Calculated properties

As$_{4}$Te$_{4}$ (P2$_{1}$/c) / r2SCAN+rVV10 / volumetric mass density: 5.55 g/cc / E$_{hull}$ (compound itself excluded from the hull): 57 meV/atom / cohesive energy: 2.73 eV per atom
YBiIrSe$_{5}$ (C2/m) / r2SCAN+rVV10 / volumetric mass density: 7.81 g/cc / E$_{hull}$ (compound itself excluded from the hull): 110 meV/atom / cohesive energy: 4.37 eV per atom
Cr2ReO6 (P42/mnm) / r2SCAN+U / volumetric mass density: 6.94 g/cc / E$_{hull}$ (compound itself excluded from the hull): 11 meV/atom
Pt$_{2}$B (Fm-3m) / r2SCAN / volumetric mass density: 17.18 g/cc / average nearest-neighbour interatomic distance: 2.326 Å / a-axis length: 5.372 Å / minimum pair distance r$_{min}$ around Pt sites: 2.326 Å
Ti$_{6}$Ru$_{6}$GeAsP$_{4}$ (P-62m) / r2SCAN+rVV10 / volumetric mass density: 7.65 g/cc / cohesive energy: 6.04 eV per atom / DOS at the Fermi level: 0.62 per eV per atom
Ba$_{2}$ZnSeO$_{6}$ (Fm-3m) / PBEsol / volumetric mass density: 6.826 g/cc / average nearest-neighbour interatomic distance: 2.068 Å / a-axis length: 7.943 Å / average nearest-neighbor distance at the 6-coordinate Zn site: 2.124 Å
Ga2B2AsPSb2 (C2) / HSE06 / volumetric mass density: 5.440 g/cc / average nearest-neighbour interatomic distance: 2.194 Å / a-axis length: 11.82 Å / unit-cell parameter b: 5.466 Å / length of lattice vector c: 5.397 Å / interaxial angle β in the conventional cell: 116.6 deg
Al5TiO9 (P-1) / r2SCAN / volumetric mass density: 4.09 g/cc / E$_{hull}$ (compound itself excluded from the hull): 22 meV/atom / cohesive energy: 6.48 eV per atom
Mg$_{3}$Nb$_{2}$O$_{8}$ (P2$_{1}$/c) / r2SCAN / volumetric mass density: 3.47 g/cc / cohesive energy: 6.02 eV per atom
ZnIn2SiAs4 (I-42m) / r2SCAN / volumetric mass density: 5.21 g/cc / E$_{hull}$ (compound itself excluded from the hull): 28 meV/atom / cohesive energy: 3.11 eV per atom
ScTiCu$_{4}$ZnAl (P4/mmm) / r2SCAN / volumetric mass density: 6.590 g/cc / average nearest-neighbour interatomic distance: 2.594 Å / a-axis length: 4.244 Å / length of lattice vector c: 6.146 Å / average nearest-neighbor distance at the 8-coordinate Zn site: 2.676 Å
amorphous Co60B28C6W6 / r2SCAN (remark: a learned potential made the glass) / specific mass: 9.03 g/cc